Computed values

1. SrIn2S4 in Fddd: r2SCAN and r2SCAN+rVV10 maximum polar LO phonon wavenumber 364 cm^-1
2. Ta3Sb contact to 4H-SiC(000-1): r2SCAN with HSE06 band edges (remark: this method failed its lab check) n-type SBH 1.29 eV, p-type SBH 1.85 eV
3. ordered MoVS3.5Se0.5 in P1, No. 1, P dopant on a S site (P(S)) (site 1 of 7), 1-in-14 replacement: MS-PBEl (remark: doubtful: it includes the strain energy of another functional's geometry) substitution energy 1.51 eV
4. TiPtS4 in I41md: DFT-r2SCAN enthalpy of formation -0.74 eV/atom
5. Bi3FeO7 in P21: r2SCAN+U distance to the convex hull 63 meV per atom, volumetric mass density 8.61 g/cc, formation energy with SOC -1.169 eV/atom
6. C7H6AuCl3N2 in Cc, No. 9: r2SCAN+rVV10 shifted to the HSE06 gap principal index of refraction at λ = 589 nm with vibration direction 51° from c 1.89, RI at 589 nm (vibration direction 26° from a) 2.16, RI at 589 nm (along b) 2.26
7. Pt2NiGe in Fmmm, No. 69: HSE06 with spin–orbit coupling thermoelectric power of the undoped crystal at 300 K with density-of-states scattering 1 uV/K, thermoelectric power of the undoped crystal at 600 K with density-of-states scattering -11 uV/K, thermoelectric power of the undoped crystal at 900 K with density-of-states scattering -25 uV/K
8. Ti4MnBi2 in I4/mcm, No. 140: r2SCAN with spin–orbit coupling magnetocrystalline anisotropy energy per unit volume -0.84 MJ/m³, E_MAE -0.73 meV per magnetic atom, total spin magnetisation (μ₀M_spin) 0.08 T
9. Ba2RuPtGa6 in R-3m, No. 166: DFT-r2SCAN CIE L* 76, a* value 1, b* (CIELAB color) -1, C* 1
10. C10H18N2O8Zn in P21/c, No. 14, H monovacancy (V(H)), Wyckoff 4e, x = 0.53, y = 0.16, z = 0.41: DFT-HSE06 (+/0) level relative to the valence band maximum 0.83 eV, (+/0) level's depth below the conduction band minimum 3.77 eV, (0/-) level relative to the valence band maximum 3.96 eV, (0/-) level's depth below the conduction band minimum 0.64 eV
11. glassy Hf2Si2N2O5, Cl dopant on an O site (Cl(O)), arithmetic mean over sites: DFT-r2SCAN (remark: the same calculation in HSE06 failed its lab check in oxides; a learned potential made the glass) (+/0) level relative to the valence band maximum 2.74 eV, (0/-) level relative to the valence band maximum 2.24 eV, (+/-) level relative to the valence band maximum 2.44 eV
12. NdIrGe in Pnma, No. 62: DFT-r2SCAN enthalpy of formation -0.90 eV/atom
13. single-layer ZrSe2 supported on Cr(110): r2SCAN+rVV10 with HSE06 band edges (remark: the sheet didn't stay whole; this method failed a lab check: a barrier's change between two contacts, against spectra) n-type SBH 0.504 eV, p-type SBH 0.538 eV
14. Eu2(CN2)F2 in P-3m1, No. 164: r2SCAN shifted to the HSE06 gap calculated E_onset − Eg 0.14 eV, optical absorption edge at 10 μm⁻¹ (direct transitions only) 3.12 eV, α at 589 nm (direct transitions only) 0.00 per μm, theoretical maximum power conversion efficiency of a 0.5 μm thick solar cell from direct absorption 15.2 %
15. C4H7N3O2S in P2/c, No. 13: r2SCAN+rVV10 enthalpy of formation -0.45 eV/atom
16. WFe4Ru in F-43m, 99Ru Mössbauer spectrum: DFT-r2SCAN isomeric shift of ruthenium referred to Ru metal -0.17 mm/s, Ru quadrupole interaction eQV_zz 0.00 mm/s
17. Cs2Al2As2O7 in Imm2, No. 44: r2SCAN+rVV10 calculated energy gap 3.98 eV
18. MgAl2SiN4 in Pmn21, No. 31: r2SCAN+rVV10 magnetic moment per atom 0.00 μB per atom
19. BaSn(PO4)2 in C2/m, Ba and Sn on each other's sites, charge: 0: DFT-r2SCAN site-exchange energy for two neighboring atoms 7.15 eV
20. A-type La2O3, native O interstitial neighboring a F dopant on an O site (O(i)–F(O)): DFT-HSE06 (remark: F_O–O_i(-1) has rearranged away from the named sites) pair binding energy (> 0 is attractive) for F(O)⁺ + O(i)²⁻ → (F(O)–O(i))⁻ 1.17 eV
21. TaIr2Cu(100) surface in I4/mmm, No. 139, d_slab = 7.9 Å: rev-vdW-DF2 (remark: doubtful: it includes the strain energy of another functional's geometry) surface energy σ 3.15 J/m²
22. C14H11GdN2O11 in P-1, No. 2: r2SCAN+rVV10 single-crystal elastic constant C24 4.9 GPa, single-crystal elastic constant C25 -9.1 GPa, single-crystal elastic constant C26 -5.2 GPa, single-crystal elastic constant C34 2.4 GPa, single-crystal elastic constant C35 -6.2 GPa, single-crystal elastic constant C36 -3.2 GPa
23. ordered Sc0.25Ga0.5Al0.25N in Pmm2, No. 25: DFT-r2SCAN lattice parameter a 3.224 Å, b-axis lattice constant 6.548 Å, lattice parameter c 4.507 Å, volumetric mass density 4.667 g/cc, avg. NN distance rNN 1.938 Å, distance from aluminum to the closest atom in its first coordination shell 1.877 Å
24. Li6Ir2Ga in R-3m, No. 166: DFT-r2SCAN unscreened plasma energy of the conduction electrons 5.57 eV, minimum unscreened plasma energy over polarizations 3.10 eV, lowest bulk plasmon energy 11.51 eV, quasi-static Q_LSPR (−ε1/ε2) at 633 nm 0.33, absorptance averaged over the solar spectrum in the opaque limit 40 %, visible light transmittance of a 10 nm film 28 %
25. CoZnGe in P42/mmc, No. 131: DFT-r2SCAN per-atom electron population of the occupied Co(3d) states 8.1, EF-referenced center of mass of the occupied Co 3d partial DOS -2.05 eV, per-atom electron population of the occupied Zn(3d) states 9.9, EF-referenced center of mass of the occupied Zn 3d partial DOS -7.77 eV, per-atom electron population of the occupied Ge(4s) states 1.6, EF-referenced center of mass of the occupied Ge 4s partial DOS -9.51 eV
26. AgRhCl4 in C2/m: r2SCAN+rVV10 shifted to the HSE06 gap calculated E_onset − Eg 0.39 eV, optical absorption edge at 10 μm⁻¹ (direct transitions only) 2.49 eV, α at 589 nm (direct transitions only) 0.00 per μm, theoretical maximum power conversion efficiency of a 0.5 μm thick solar cell from direct absorption 12.9 %
27. PbTe(100)/Sc2Si2O7(010): r2SCAN+rVV10 work of separation 0.664 J/m², shortest interfacial contact distance 2.41 Å, interface dipole Δ 0.911 eV
28. BaNiCuP2 in I-4m2: DFT-r2SCAN Ba 5d PDOS at EF (states/eV/Ba atom) 0.43, Ni 3d PDOS at EF (states/eV/Ni atom) 0.81, Cu 3d PDOS at EF (states/eV/Cu atom) 0.23, P 3p PDOS at EF (states/eV/P atom) 0.61
29. CuZnP2O7 in P-1, No. 2, calculated at 600 K: DFT-r2SCAN cubic anharmonic force as a percentage of the harmonic force at classical thermal displacements 19, 100 × τ_4ph⁻¹/τ_total⁻¹ for heat-carrying modes 19, percentage of lattice thermal conductivity from wave-like tunnelling 26
30. MgNi2O4 in I41/a: PBEsol+U maximum polar LO phonon wavenumber 670 cm^-1
31. Sc4PdCu2Al in R-3m: DFT-r2SCAN shear modulus 40.4 GPa, Young's modulus (Y) 106 GPa, Poisson's ratio (μ) 0.32, volumetric mass density 5.12 g/cc, bulk modulus (K) 96.4 GPa, universal anisotropy index (5G_V/GR + KV/KR − 6) 0.63
32. MoTaS4 in P-6m2, -1% uniaxial strain along [0001]: r2SCAN+rVV10 volume 18.7 Å3/atom